Computed values

orthorhombic Ba2 F7 Y1 (No. 62) | r²SCAN | DOS effective mass md* of the conduction band 0.59 m_0 | Nc at 300 K 1.1e+19 cm^-3 | E_CB2 − E_CB1 0.84 eV | effective hole mass 7.2 m_0 | m*_DOS,h 15 m_0 | valence band effective density of states Nv at 300 K 1.5e+21 cm^-3
LaCrS3 (Pnma) | r²SCAN | DOS effective mass md* of the conduction band 0.61 m_0 | Nc at 300 K 1.2e+19 cm^-3 | CB1–CB2 separation within the CBM spin channel 0.31 eV | effective hole mass 0.53 m_0 | m*_DOS,h 0.59 m_0 | valence band effective density of states Nv at 300 K 1.1e+19 cm^-3
NH4(HF)3F (R3c) | r2SCAN+rVV10 | DOS effective mass md* of the conduction band 0.58 m_0 | Nc at 300 K 1.1e+19 cm^-3 | E_CB2 − E_CB1 3.78 eV | effective hole mass 13 m_0 | m*_DOS,h 27 m_0 | valence band effective density of states Nv at 300 K 3.4e+21 cm^-3
CaMg3Si3O10 (P-1) | r²SCAN | DOS effective mass md* of the conduction band 0.44 m_0 | Nc at 300 K 7.3e+18 cm^-3 | E_CB2 − E_CB1 1.31 eV | effective hole mass 14 m_0 | m*_DOS,h 9.8 m_0 | valence band effective density of states Nv at 300 K 7.7e+20 cm^-3
orthorhombic Cs1 Er1 Se3 Zn1 (No. 63) | r2SCAN+rVV10 | DOS effective mass md* of the conduction band 0.84 m_0 | Nc at 300 K 1.9e+19 cm^-3 | E_CB2 − E_CB1 0.27 eV | effective hole mass 0.65 m_0 | m*_DOS,h 1.1 m_0 | valence band effective density of states Nv at 300 K 3e+19 cm^-3
rhombohedral Dy3 Li4 S8 Sm1 (No. 166) | r²SCAN | DOS effective mass md* of the conduction band 0.98 m_0 | Nc at 300 K 2.4e+19 cm^-3 | E_CB2 − E_CB1 0.00 eV | effective hole mass 0.96 m_0 | m*_DOS,h 2.7 m_0 | valence band effective density of states Nv at 300 K 1.1e+20 cm^-3
trigonal Ca1 Cr1 F6 K1 (No. 163) | r2SCAN+U | DOS effective mass md* of the conduction band 22 m_0 | Nc at 300 K 2.6e+21 cm^-3 | CB1–CB2 separation within the CBM spin channel 0.00 eV | exchange splitting between the conduction band minima of the two spin channels 0.83 eV | m*_DOS,h 38 m_0 | valence band effective density of states Nv at 300 K 5.9e+21 cm^-3
CsPbNbS4 (P21/m) | r2SCAN+rVV10 | DOS effective mass md* of the conduction band 4.8 m_0 | Nc at 300 K 2.7e+20 cm^-3 | E_CB2 − E_CB1 0.00 eV | effective hole mass 1.3 m_0 | m*_DOS,h 2.1 m_0 | valence band effective density of states Nv at 300 K 7.4e+19 cm^-3
triclinic Be2 Cs1 H1 O8 P2 (No. 2) | r²SCAN | DOS effective mass md* of the conduction band 0.51 m_0 | Nc at 300 K 9.1e+18 cm^-3 | E_CB2 − E_CB1 0.84 eV | m*_DOS,h 18 m_0 | valence band effective density of states Nv at 300 K 1.9e+21 cm^-3 | splitting of the top two valence bands 0.18 eV
HgO (P3221) | r2SCAN+rVV10 | DOS effective mass md* of the conduction band 2.7 m_0 | Nc at 300 K 1.1e+20 cm^-3 | E_CB2 − E_CB1 1.64 eV | effective hole mass 1.9 m_0 | m*_DOS,h 6.0 m_0 | valence band effective density of states Nv at 300 K 3.6e+20 cm^-3
monoclinic Cl4 Cs1 Pu1 (No. 14) | r2SCAN+rVV10 | DOS effective mass md* of the conduction band 6.6 m_0 | Nc at 300 K 4.2e+20 cm^-3 | CB1–CB2 separation within the CBM spin channel 0.00 eV | exchange splitting between the conduction band minima of the two spin channels 1.64 eV | m*_DOS,h 20 m_0 | valence band effective density of states Nv at 300 K 2.2e+21 cm^-3
trigonal F6 Hf1 Tl2 (No. 164) | r²SCAN | DOS effective mass md* of the conduction band 0.96 m_0 | Nc at 300 K 2.4e+19 cm^-3 | E_CB2 − E_CB1 1.04 eV | effective hole mass 2.0 m_0 | m*_DOS,h 4.0 m_0 | valence band effective density of states Nv at 300 K 2e+20 cm^-3
monoclinic Cd1 Cl4 Li1 Rb1 (No. 11) | r2SCAN+rVV10 | DOS effective mass md* of the conduction band 0.52 m_0 | Nc at 300 K 9.4e+18 cm^-3 | E_CB2 − E_CB1 0.68 eV | effective hole mass 1.9 m_0 | m*_DOS,h 3.1 m_0 | valence band effective density of states Nv at 300 K 1.4e+20 cm^-3
Rb2PaNp2Se6 (C2/m) | r2SCAN+rVV10 | DOS effective mass md* of the conduction band 2.8 m_0 | Nc at 300 K 1.2e+20 cm^-3 | CB1–CB2 separation within the CBM spin channel 0.00 eV | exchange splitting between the conduction band minima of the two spin channels 0.45 eV | effective hole mass 36 m_0 | m*_DOS,h 12 m_0
orthorhombic Au1 Li1 S1 (No. 70) | r²SCAN | DOS effective mass md* of the conduction band 0.25 m_0 | Nc at 300 K 3e+18 cm^-3 | E_CB2 − E_CB1 0.69 eV | effective hole mass 0.78 m_0 | m*_DOS,h 1.5 m_0 | valence band effective density of states Nv at 300 K 4.4e+19 cm^-3
cubic Cu3 O12 Sn4 Sr1 (No. 204) | r²SCAN | DOS effective mass md* of the conduction band 3.2 m_0 | Nc at 300 K 1.4e+20 cm^-3 | CB1–CB2 separation within the CBM spin channel 0.00 eV | exchange splitting between the conduction band minima of the two spin channels 0.05 eV | effective hole mass 6.1 m_0 | m*_DOS,h 7.6 m_0
monoclinic Cl6 K1 Mn1 Sr1 (No. 15) | r2SCAN+U+rVV10 | DOS effective mass md* of the conduction band 8.0 m_0 | Nc at 300 K 5.7e+20 cm^-3 | CB1–CB2 separation within the CBM spin channel 0.00 eV | exchange splitting between the conduction band minima of the two spin channels 2.68 eV | effective hole mass 21 m_0 | m*_DOS,h 11 m_0
triclinic C17H13BrN4O2S (No. 2) | r2SCAN+rVV10 | DOS effective mass md* of the conduction band 5.4 m_0 | Nc at 300 K 3.1e+20 cm^-3 | E_CB2 − E_CB1 0.20 eV | effective hole mass 9.6 m_0 | m*_DOS,h 5.9 m_0 | valence band effective density of states Nv at 300 K 3.6e+20 cm^-3
monoclinic As2 Cu1 O8 Sr2 (No. 12) | r²SCAN | DOS effective mass md* of the conduction band 11 m_0 | Nc at 300 K 8.8e+20 cm^-3 | CB1–CB2 separation within the CBM spin channel 1.71 eV | effective hole mass 12 m_0 | m*_DOS,h 9.2 m_0 | valence band effective density of states Nv at 300 K 7e+20 cm^-3
monoclinic Y2O2(CO3) (yttrium oxycarbonate) (No. 15) | r²SCAN | DOS effective mass md* of the conduction band 1.9 m_0 | Nc at 300 K 6.6e+19 cm^-3 | E_CB2 − E_CB1 0.00 eV | effective hole mass 4.3 m_0 | m*_DOS,h 5.2 m_0 | valence band effective density of states Nv at 300 K 3e+20 cm^-3
orthorhombic K1 Nb1 O6 W1 (No. 46) | r²SCAN | DOS effective mass md* of the conduction band 8.0 m_0 | Nc at 300 K 5.6e+20 cm^-3 | E_CB2 − E_CB1 0.02 eV | effective hole mass 3.8 m_0 | m*_DOS,h 15 m_0 | valence band effective density of states Nv at 300 K 1.4e+21 cm^-3
monoclinic S2 Sb1 (No. 4) | r2SCAN+rVV10 | DOS effective mass md* of the conduction band 1.1 m_0 | Nc at 300 K 2.7e+19 cm^-3 | E_CB2 − E_CB1 0.06 eV | effective hole mass 0.77 m_0 | m*_DOS,h 1.2 m_0 | valence band effective density of states Nv at 300 K 3.4e+19 cm^-3
triclinic Br5 Fe1 Tl1 (No. 2) | r2SCAN+U+rVV10 | DOS effective mass md* of the conduction band 3.1 m_0 | Nc at 300 K 1.4e+20 cm^-3 | CB1–CB2 separation within the CBM spin channel 0.26 eV | effective hole mass 5.3 m_0 | m*_DOS,h 4.9 m_0 | valence band effective density of states Nv at 300 K 2.7e+20 cm^-3
monoclinic Cs1 Te1 Tl1 (No. 12) | r2SCAN+rVV10 | DOS effective mass md* of the conduction band 0.93 m_0 | Nc at 300 K 2.3e+19 cm^-3 | E_CB2 − E_CB1 0.57 eV | effective hole mass 2.0 m_0 | m*_DOS,h 6.0 m_0 | valence band effective density of states Nv at 300 K 3.6e+20 cm^-3
rhombohedral F12 Fr2 Li1 Mn3 (No. 148) | r2SCAN+U | DOS effective mass md* of the conduction band 7.3 m_0 | Nc at 300 K 5e+20 cm^-3 | CB1–CB2 separation within the CBM spin channel 0.08 eV | exchange splitting between the conduction band minima of the two spin channels 1.92 eV | effective hole mass 3.1 m_0 | m*_DOS,h 2.2 m_0
monoclinic Li2 Pb1 Se4 Si1 (No. 8) | r²SCAN | DOS effective mass md* of the conduction band 1.1 m_0 | Nc at 300 K 3e+19 cm^-3 | E_CB2 − E_CB1 0.51 eV | effective hole mass 0.67 m_0 | m*_DOS,h 0.83 m_0 | valence band effective density of states Nv at 300 K 1.9e+19 cm^-3
orthorhombic Al1 La4 Li1 O8 (No. 65) | r²SCAN | DOS effective mass md* of the conduction band 0.57 m_0 | Nc at 300 K 1.1e+19 cm^-3 | E_CB2 − E_CB1 1.57 eV | effective hole mass 2.1 m_0 | m*_DOS,h 5.5 m_0 | valence band effective density of states Nv at 300 K 3.2e+20 cm^-3
TlGeS2 (Pnma) | r2SCAN+rVV10 | DOS effective mass md* of the conduction band 1.1 m_0 | Nc at 300 K 3.1e+19 cm^-3 | E_CB2 − E_CB1 0.00 eV | effective hole mass 0.64 m_0 | m*_DOS,h 1.2 m_0 | valence band effective density of states Nv at 300 K 3.1e+19 cm^-3
Sr3In2F12 (P4/mbm) | r²SCAN | DOS effective mass md* of the conduction band 0.58 m_0 | Nc at 300 K 1.1e+19 cm^-3 | E_CB2 − E_CB1 1.24 eV | effective hole mass 24 m_0 | m*_DOS,h 24 m_0 | valence band effective density of states Nv at 300 K 3e+21 cm^-3
monoclinic Br4 Cs1 Cu1 Rb1 (No. 11) | r2SCAN+rVV10 | DOS effective mass md* of the conduction band 2.3 m_0 | Nc at 300 K 8.7e+19 cm^-3 | CB1–CB2 separation within the CBM spin channel 0.01 eV | effective hole mass 1.3 m_0 | m*_DOS,h 3.1 m_0 | valence band effective density of states Nv at 300 K 1.4e+20 cm^-3
triclinic C21H40N8O11 (No. 1) | r2SCAN+rVV10 | DOS effective mass md* of the conduction band 14 m_0 | Nc at 300 K 1.3e+21 cm^-3 | E_CB2 − E_CB1 0.01 eV | m*_DOS,h 15 m_0 | valence band effective density of states Nv at 300 K 1.4e+21 cm^-3 | splitting of the top two valence bands 0.24 eV
monoclinic Ba2 Mn1 O6 Ru1 (No. 12) | r2SCAN+U | DOS effective mass md* of the conduction band 1.7 m_0 | Nc at 300 K 5.4e+19 cm^-3 | CB1–CB2 separation within the CBM spin channel 0.03 eV | exchange splitting between the conduction band minima of the two spin channels 1.57 eV | effective hole mass 1.1 m_0 | m*_DOS,h 2.0 m_0